Simulation summary

We ran r2SCAN on HfCoRh2 (space group P4/mmm) and found that its electric field gradient Vzz at Hf is -0.90 ×10²¹ V/m², its Hf-site field-gradient asymmetry parameter is 0.00, its Hf quadrupolar coupling magnitude is 73.3 MHz, its highest-frequency Hf NQR line is 15.7 MHz, its electric field gradient Vzz at Co is 6.46 ×10²¹ V/m² and its Co-site field-gradient asymmetry parameter is 0.00. We ran r²SCAN+rVV10 on MnNbTe₄ (space group P2/m) and found that its electric field gradient Vzz at Mn is 2.63 ×10²¹ V/m², its Mn-site field-gradient asymmetry parameter is 0.17, its Mn quadrupolar coupling magnitude is 21.0 MHz, its highest-frequency Mn NQR line is 6.25 MHz, its electric field gradient Vzz at Nb is 6.08 ×10²¹ V/m² and its Nb-site field-gradient asymmetry parameter is 0.40. When Y₅Co₂Bi (space group I4/mcm) is calculated with r2SCAN, the electric field gradient Vzz at Co is 3.11 ×10²¹ V/m², the Co-site field-gradient asymmetry parameter is 0.49, the Co quadrupolar coupling magnitude is 31.6 MHz, the highest-frequency Co NQR line is 6.59 MHz, the electric field gradient Vzz at Bi is -4.64 ×10²¹ V/m² and the Bi-site field-gradient asymmetry parameter is 0.23. We ran r2SCAN on Am₂O₂Br (space group C2/m) and found that its electric field gradient Vzz at Br is 2.26 ×10²¹ V/m², its Br-site field-gradient asymmetry parameter is 0.29, its Br quadrupolar coupling magnitude is 16.8 MHz and its highest-frequency Br NQR line is 8.54 MHz. We ran r2SCAN on Na₃Pa₃UN₈ (space group R3̄m) and found that its electric field gradient Vzz at Na is -0.66 ×10²¹ V/m², its Na-site field-gradient asymmetry parameter is 0.25, its Na quadrupolar coupling magnitude is 1.67 MHz, its highest-frequency Na NQR line is 0.844 MHz, its electric field gradient Vzz at Pa is 86.4 ×10²¹ V/m² and its Pa-site field-gradient asymmetry parameter is 0.14. When NiPtCu (space group I4mm) is calculated with r2SCAN, the electric field gradient Vzz at Ni is 2.82 ×10²¹ V/m², the Ni-site field-gradient asymmetry parameter is 0.00, the Ni quadrupolar coupling magnitude is 11.1 MHz, the highest-frequency Ni NQR line is 5.53 MHz, the electric field gradient Vzz at Cu is -0.23 ×10²¹ V/m² and the Cu-site field-gradient asymmetry parameter is 0.00. We ran r2SCAN on Y₂Rh₂Cu (space group C2/c) and found that its electric field gradient Vzz at Y is 6.20 ×10²¹ V/m², its Y-site field-gradient asymmetry parameter is 0.39, its electric field gradient Vzz at Rh is -13.7 ×10²¹ V/m², its Rh-site field-gradient asymmetry parameter is 0.87, its electric field gradient Vzz at Cu is -3.83 ×10²¹ V/m² and its Cu-site field-gradient asymmetry parameter is 0.58. We ran r2SCAN on Ca2PdZn3 (space group R-3m) and found that its electric field gradient Vzz at Pd is -5.66 ×10²¹ V/m², its Pd-site field-gradient asymmetry parameter is 0.00, its Pd quadrupolar coupling magnitude is 90.3 MHz, its highest-frequency Pd NQR line is 27.1 MHz, its electric field gradient Vzz at Zn is -2.04 ×10²¹ V/m² and its Zn-site field-gradient asymmetry parameter is 0.13. We ran r²SCAN+U on Rb₂NaVOF₅ (space group I4mm) and found that its electric field gradient Vzz at O is -2.22 ×10²¹ V/m², its O-site field-gradient asymmetry parameter is 0.00, its O quadrupolar coupling magnitude is 1.38 MHz and its highest-frequency O NQR line is 0.413 MHz. When Ti₆InAl₅ (space group Immm) is calculated with r2SCAN, the electric field gradient Vzz at In is -11.3 ×10²¹ V/m², the In-site field-gradient asymmetry parameter is 0.01, the In quadrupolar coupling magnitude is 211 MHz and the highest-frequency In NQR line is 35.1 MHz. When LaNi₂Cu₉ (space group I4₁/amd) is calculated with r2SCAN, the electric field gradient Vzz at La is 3.79 ×10²¹ V/m², the La-site field-gradient asymmetry parameter is 0.00, the La quadrupolar coupling magnitude is 18.9 MHz, the highest-frequency La NQR line is 4.04 MHz, the electric field gradient Vzz at Ni is 1.96 ×10²¹ V/m² and the Ni-site field-gradient asymmetry parameter is 0.79. When SrTaO₃ (space group P4/mbm) is calculated with r2SCAN, the electric field gradient Vzz at Sr is 3.65 ×10²¹ V/m², the Sr-site field-gradient asymmetry parameter is 0.17, the Sr quadrupolar coupling magnitude is 26.9 MHz and the highest-frequency Sr NQR line is 4.47 MHz. When HoCuS2 (space group Pnma) is calculated with r2SCAN, the electric field gradient Vzz at Cu is -3.03 ×10²¹ V/m², the Cu-site field-gradient asymmetry parameter is 0.04, the Cu quadrupolar coupling magnitude is 16.1 MHz and the highest-frequency Cu NQR line is 8.06 MHz. We ran r2SCAN on Ag2Cr2PS6 (space group C2/m) and found that its electric field gradient Vzz at Ag is -17.6 ×10²¹ V/m², its Ag-site field-gradient asymmetry parameter is 0.12, its electric field gradient Vzz at Cr is 2.04 ×10²¹ V/m², its Cr-site field-gradient asymmetry parameter is 0.46, its Cr quadrupolar coupling magnitude is 7.41 MHz and its highest-frequency Cr NQR line is 3.84 MHz. When TcI2F2 (space group Immm) is calculated with r²SCAN+rVV10, the electric field gradient Vzz at Tc is -15.5 ×10²¹ V/m², the Tc-site field-gradient asymmetry parameter is 0.05, the Tc quadrupolar coupling magnitude is 48.5 MHz, the highest-frequency Tc NQR line is 8.07 MHz, the electric field gradient Vzz at F is 10.4 ×10²¹ V/m² and the F-site field-gradient asymmetry parameter is 0.00. When SrPd₂SnAs (space group P4/nmm) is calculated with r2SCAN, the electric field gradient Vzz at Sr is -1.49 ×10²¹ V/m², the Sr-site field-gradient asymmetry parameter is 0.00, the Sr quadrupolar coupling magnitude is 11.0 MHz, the highest-frequency Sr NQR line is 1.83 MHz, the electric field gradient Vzz at Sn is 1.48 ×10²¹ V/m² and the Sn-site field-gradient asymmetry parameter is 0.00. We ran r2SCAN on CaAg2TiF8 (space group P2/m) and found that its electric field gradient Vzz at Ag is 7.63 ×10²¹ V/m², its Ag-site field-gradient asymmetry parameter is 0.26, its electric field gradient Vzz at Ca is -6.25 ×10²¹ V/m², its Ca-site field-gradient asymmetry parameter is 0.78, its Ca quadrupolar coupling magnitude is 6.17 MHz and its highest-frequency Ca NQR line is 1.24 MHz. We ran r2SCAN on CdSbS₂Cl (space group Pnma) and found that its electric field gradient Vzz at Cd is -3.77 ×10²¹ V/m², its Cd-site field-gradient asymmetry parameter is 0.64, its electric field gradient Vzz at Sb is -23.2 ×10²¹ V/m², its Sb-site field-gradient asymmetry parameter is 0.04, its Sb quadrupolar coupling magnitude is 304 MHz and its highest-frequency Sb NQR line is 91.2 MHz. We ran r2SCAN on Sc2Ti4Ga3N3 (space group C2/c) and found that its electric field gradient Vzz at Sc is 2.01 ×10²¹ V/m², its Sc-site field-gradient asymmetry parameter is 0.17, its Sc quadrupolar coupling magnitude is 10.7 MHz and its highest-frequency Sc NQR line is 2.28 MHz. We ran r²SCAN+rVV10 on Hg₂CrTa₂Se₆ (space group C2/m) and found that its electric field gradient Vzz at Cr is -2.79 ×10²¹ V/m², its Cr-site field-gradient asymmetry parameter is 0.00, its Cr quadrupolar coupling magnitude is 10.1 MHz, its highest-frequency Cr NQR line is 5.07 MHz, its electric field gradient Vzz at Ta is -12.7 ×10²¹ V/m² and its Ta-site field-gradient asymmetry parameter is 0.03. When CsTlZnF₄ (space group P2₁/m) is calculated with r2SCAN, the electric field gradient Vzz at Zn is 2.46 ×10²¹ V/m², the Zn-site field-gradient asymmetry parameter is 0.05, the Zn quadrupolar coupling magnitude is 7.25 MHz and the highest-frequency Zn NQR line is 2.17 MHz. We ran r2SCAN on Sc₆CSb₂ (space group Fm3̄m) and found that its electric field gradient Vzz at Sc is -8.36 ×10²¹ V/m², its Sc-site field-gradient asymmetry parameter is 0.00, its Sc quadrupolar coupling magnitude is 44.5 MHz, its highest-frequency Sc NQR line is 9.53 MHz, its electric field gradient Vzz at C is 0.00 ×10²¹ V/m² and its electric field gradient Vzz at Sb is 0.00 ×10²¹ V/m². We ran r2SCAN on Ca₄RhCu (space group C2/c) and found that its electric field gradient Vzz at Rh is -9.95 ×10²¹ V/m², its Rh-site field-gradient asymmetry parameter is 0.33, its electric field gradient Vzz at Cu is 2.36 ×10²¹ V/m², its Cu-site field-gradient asymmetry parameter is 0.15, its Cu quadrupolar coupling magnitude is 12.5 MHz and its highest-frequency Cu NQR line is 6.29 MHz. We ran r²SCAN+U on CuAtO₃(OH) (space group Pnma) and found that its electric field gradient Vzz at Cu is -16.6 ×10²¹ V/m², its Cu-site field-gradient asymmetry parameter is 0.12, its Cu quadrupolar coupling magnitude is 88.2 MHz, its highest-frequency Cu NQR line is 44.2 MHz, its electric field gradient Vzz at At is -77.4 ×10²¹ V/m² and its At-site field-gradient asymmetry parameter is 0.29. We ran r2SCAN on TbCu₄Ag (space group F4̄3m) and found that its electric field gradient Vzz at Tb is 0.00 ×10²¹ V/m², its electric field gradient Vzz at Cu is -3.89 ×10²¹ V/m², its Cu-site field-gradient asymmetry parameter is 0.00, its Cu quadrupolar coupling magnitude is 20.7 MHz, its highest-frequency Cu NQR line is 10.3 MHz and its electric field gradient Vzz at Ag is 0.00 ×10²¹ V/m². We ran r2SCAN on Na₂YPaS₄ (space group P2/m) and found that its electric field gradient Vzz at Y is 0.99 ×10²¹ V/m² and its Y-site field-gradient asymmetry parameter is 0.27. We ran r²SCAN+rVV10 on AcSbOS₂ (space group P4/nmm) and found that its electric field gradient Vzz at O is 1.39 ×10²¹ V/m², its O-site field-gradient asymmetry parameter is 0.00, its O quadrupolar coupling magnitude is 0.863 MHz and its highest-frequency O NQR line is 0.259 MHz. When Ba₂CuIn₇ (space group P4̄m2) is calculated with r2SCAN, the electric field gradient Vzz at Ba is -3.13 ×10²¹ V/m², the Ba-site field-gradient asymmetry parameter is 0.87, the Ba quadrupolar coupling magnitude is 17.9 MHz, the highest-frequency Ba NQR line is 10.0 MHz, the electric field gradient Vzz at Cu is -1.74 ×10²¹ V/m² and the Cu-site field-gradient asymmetry parameter is 0.00. When NbMo₄ (space group C2/m) is calculated with r2SCAN, the electric field gradient Vzz at Nb is 2.09 ×10²¹ V/m², the Nb-site field-gradient asymmetry parameter is 0.14, the Nb quadrupolar coupling magnitude is 16.2 MHz and the highest-frequency Nb NQR line is 2.69 MHz. We ran r²SCAN+rVV10 on Ba3In2As4 (space group C2/c) and found that its electric field gradient Vzz at In is 1.75 ×10²¹ V/m², its In-site field-gradient asymmetry parameter is 0.89, its In quadrupolar coupling magnitude is 32.7 MHz and its highest-frequency In NQR line is 5.09 MHz. When Tl3ErBi2Se6 (space group C2/m) is calculated with r²SCAN+rVV10, the electric field gradient Vzz at Bi is -3.11 ×10²¹ V/m², the Bi-site field-gradient asymmetry parameter is 0.03, the Bi quadrupolar coupling magnitude is 31.7 MHz and the highest-frequency Bi NQR line is 5.28 MHz. When KHf₂(AsO₄)₃ (space group R3̄c) is calculated with r2SCAN, the electric field gradient Vzz at K is -3.15 ×10²¹ V/m², the K-site field-gradient asymmetry parameter is 0.00, the K quadrupolar coupling magnitude is 4.59 MHz, the highest-frequency K NQR line is 2.30 MHz, the electric field gradient Vzz at Hf is -3.02 ×10²¹ V/m² and the Hf-site field-gradient asymmetry parameter is 0.00.